Q: What does r2SCAN give for cubic Ba6ZrO8 (space group Fm-3m, No. 225) (temp. 300 K)?
A: The cubic force at classical thermal amplitudes (% of harmonic) is 18, the percent of heat-carrying phonon scattering due to four-phonon processes is 12 and the off-diagonal contribution to lattice thermal conductivity in percent is 21.

Q: What does r2SCAN give for LaPO4 (space group Cmcm) (at 600 K)?
A: The cubic force at classical thermal amplitudes (% of harmonic) is 19, the percent of heat-carrying phonon scattering due to four-phonon processes is 18 and the off-diagonal contribution to lattice thermal conductivity in percent is 9.

Task: estimate the r2SCAN+U result for CoTeO4 (space group P21/c) (at 300 K).
Answer: cubic force at classical thermal amplitudes (% of harmonic) 13, percent of heat-carrying phonon scattering due to four-phonon processes 4 and off-diagonal contribution to lattice thermal conductivity in percent 1

Q: What does r2SCAN give for hexagonal Zn2InGaO5 (space group P63/mmc, No. 194) (temp. 300 K)?
A: The cubic force at classical thermal amplitudes (% of harmonic) is 17, the percent of heat-carrying phonon scattering due to four-phonon processes is 7 and the off-diagonal contribution to lattice thermal conductivity in percent is 1.

Task: estimate the r2SCAN result for monoclinic SrB2S4 (space group P21/c, No. 14) (temp. 300 K).
Answer: cubic force at classical thermal amplitudes (% of harmonic) 15, percent of heat-carrying phonon scattering due to four-phonon processes 7 and off-diagonal contribution to lattice thermal conductivity in percent 12

Q: What does r2SCAN give for trigonal IrSn4 (space group P3121, No. 152) (temp. 600 K)?
A: The cubic force at classical thermal amplitudes (% of harmonic) is 26, the percent of heat-carrying phonon scattering due to four-phonon processes is 8 and the off-diagonal contribution to lattice thermal conductivity in percent is 15.

Q: What does r2SCAN+U give for monoclinic chromium(III) tetraphosphate (space group P21/c, No. 14) (temp. 600 K)?
A: The cubic force at classical thermal amplitudes (% of harmonic) is 18, the percent of heat-carrying phonon scattering due to four-phonon processes is 31 and the off-diagonal contribution to lattice thermal conductivity in percent is 51.

Q: What does r2SCAN+rVV10 give for InGeS3 (space group P-31m) (at 300 K)?
A: The cubic force at classical thermal amplitudes (% of harmonic) is 17, the percent of heat-carrying phonon scattering due to four-phonon processes is 7 and the off-diagonal contribution to lattice thermal conductivity in percent is 3.

Task: estimate the r2SCAN+U result for trigonal CdCo2F6 (space group P-31m, No. 162) (temp. 300 K).
Answer: cubic force at classical thermal amplitudes (% of harmonic) 23, percent of heat-carrying phonon scattering due to four-phonon processes 9 and off-diagonal contribution to lattice thermal conductivity in percent 6

Task: estimate the r2SCAN+rVV10 result for hexagonal SrIn2P2 (space group P63/mmc, No. 194) (temp. 600 K).
Answer: cubic force at classical thermal amplitudes (% of harmonic) 26, percent of heat-carrying phonon scattering due to four-phonon processes 12 and off-diagonal contribution to lattice thermal conductivity in percent 3

Task: estimate the r2SCAN result for rhombohedral Ba3LaRhO6 (space group R-3c, No. 167) (temp. 600 K).
Answer: cubic force at classical thermal amplitudes (% of harmonic) 23, percent of heat-carrying phonon scattering due to four-phonon processes 8 and off-diagonal contribution to lattice thermal conductivity in percent 20

Task: estimate the r2SCAN+rVV10 result for orthorhombic Ba2SnSe3F2 (space group Pnma, No. 62) (temp. 300 K).
Answer: cubic force at classical thermal amplitudes (% of harmonic) 21, percent of heat-carrying phonon scattering due to four-phonon processes 6 and off-diagonal contribution to lattice thermal conductivity in percent 10

Task: estimate the r2SCAN result for cadmium silicon phosphide chalcopyrite (temp. 600 K).
Answer: cubic force at classical thermal amplitudes (% of harmonic) 24, percent of heat-carrying phonon scattering due to four-phonon processes 20 and off-diagonal contribution to lattice thermal conductivity in percent 3

Task: estimate the r2SCAN result for monoclinic BaPt2P3 (space group P21/c, No. 14) (temp. 600 K).
Answer: cubic force at classical thermal amplitudes (% of harmonic) 22, percent of heat-carrying phonon scattering due to four-phonon processes 13 and off-diagonal contribution to lattice thermal conductivity in percent 16

Task: estimate the r2SCAN result for cubic TaIr7 (space group Fm-3m, No. 225) (temp. 300 K).
Answer: cubic force at classical thermal amplitudes (% of harmonic) 14 and percent of heat-carrying phonon scattering due to four-phonon processes 29

Q: What does r2SCAN give for rhombohedral ZnMn3Cr8S16 (space group R3m, No. 160) (temp. 300 K)?
A: The cubic force at classical thermal amplitudes (% of harmonic) is 17, the percent of heat-carrying phonon scattering due to four-phonon processes is 4 and the off-diagonal contribution to lattice thermal conductivity in percent is 3.

Task: estimate the r2SCAN result for Ca2B2O5 (space group P212121) (at 300 K).
Answer: cubic force at classical thermal amplitudes (% of harmonic) 13, percent of heat-carrying phonon scattering due to four-phonon processes 13 and off-diagonal contribution to lattice thermal conductivity in percent 15

Q: What does r2SCAN give for rhombohedral K2LiAlH6 (space group R-3m, No. 166) (temp. 300 K)?
A: The cubic force at classical thermal amplitudes (% of harmonic) is 20, the percent of heat-carrying phonon scattering due to four-phonon processes is 8 and the off-diagonal contribution to lattice thermal conductivity in percent is 5.

Q: What does r2SCAN give for Gd3SbO7 (space group Cmcm) (at 300 K)?
A: The cubic force at classical thermal amplitudes (% of harmonic) is 14, the percent of heat-carrying phonon scattering due to four-phonon processes is 23 and the off-diagonal contribution to lattice thermal conductivity in percent is 26.

Q: What does r2SCAN give for pyrochlore indium germanate (temp. 300 K)?
A: The cubic force at classical thermal amplitudes (% of harmonic) is 12, the percent of heat-carrying phonon scattering due to four-phonon processes is 16 and the off-diagonal contribution to lattice thermal conductivity in percent is 35.

Task: estimate the r2SCAN result for orthorhombic Sr2Si5N8 (space group Pmn21, No. 31) (temp. 600 K).
Answer: cubic force at classical thermal amplitudes (% of harmonic) 17, percent of heat-carrying phonon scattering due to four-phonon processes 18 and off-diagonal contribution to lattice thermal conductivity in percent 37

Q: What does r2SCAN give for Ag2Cr3SbS8 (space group R-3m) (at 300 K)?
A: The cubic force at classical thermal amplitudes (% of harmonic) is 17, the percent of heat-carrying phonon scattering due to four-phonon processes is 8 and the off-diagonal contribution to lattice thermal conductivity in percent is 3.

Task: estimate the r2SCAN result for Ca4SeS3 (space group P2/c) (at 300 K).
Answer: cubic force at classical thermal amplitudes (% of harmonic) 17 and percent of heat-carrying phonon scattering due to four-phonon processes 8

Q: What does r2SCAN+U give for orthorhombic MnCr2TeO8 (space group Cmmm, No. 65) (temp. 600 K)?
A: The cubic force at classical thermal amplitudes (% of harmonic) is 18, the percent of heat-carrying phonon scattering due to four-phonon processes is 8 and the off-diagonal contribution to lattice thermal conductivity in percent is 3.

Q: What does r2SCAN give for rhombohedral calcium zirconate (space group R-3, No. 148) (temp. 300 K)?
A: The cubic force at classical thermal amplitudes (% of harmonic) is 14, the percent of heat-carrying phonon scattering due to four-phonon processes is 4 and the off-diagonal contribution to lattice thermal conductivity in percent is 3.

Task: estimate the r2SCAN+rVV10 result for monoclinic Mn2TeS6 (space group C2/m, No. 12) (temp. 300 K).
Answer: cubic force at classical thermal amplitudes (% of harmonic) 16, percent of heat-carrying phonon scattering due to four-phonon processes 7 and off-diagonal contribution to lattice thermal conductivity in percent 2

Q: What does r2SCAN give for SrHfGeO5 (space group C2/c) (at 300 K)?
A: The cubic force at classical thermal amplitudes (% of harmonic) is 15, the percent of heat-carrying phonon scattering due to four-phonon processes is 18 and the off-diagonal contribution to lattice thermal conductivity in percent is 16.

Task: estimate the r2SCAN+U result for rutile FeF2 (space group P42/mnm) (at 300 K).
Answer: cubic force at classical thermal amplitudes (% of harmonic) 23, percent of heat-carrying phonon scattering due to four-phonon processes 15 and off-diagonal contribution to lattice thermal conductivity in percent 3

Q: What does r2SCAN give for orthorhombic strontium germanate (space group P212121, No. 19) (temp. 300 K)?
A: The cubic force at classical thermal amplitudes (% of harmonic) is 16, the percent of heat-carrying phonon scattering due to four-phonon processes is 13 and the off-diagonal contribution to lattice thermal conductivity in percent is 17.

Task: estimate the r2SCAN result for IrF3 (space group R-3c) (at 300 K).
Answer: cubic force at classical thermal amplitudes (% of harmonic) 16, percent of heat-carrying phonon scattering due to four-phonon processes 16 and off-diagonal contribution to lattice thermal conductivity in percent 2

Q: What does r2SCAN give for tetragonal Cu2GaAlS4 (space group I-42m, No. 121) (temp. 300 K)?
A: The cubic force at classical thermal amplitudes (% of harmonic) is 20, the percent of heat-carrying phonon scattering due to four-phonon processes is 14 and the off-diagonal contribution to lattice thermal conductivity in percent is 1.

Task: estimate the r2SCAN result for Ag2AlBSe4 (space group I-4) (at 300 K).
Answer: cubic force at classical thermal amplitudes (% of harmonic) 20, percent of heat-carrying phonon scattering due to four-phonon processes 26 and off-diagonal contribution to lattice thermal conductivity in percent 22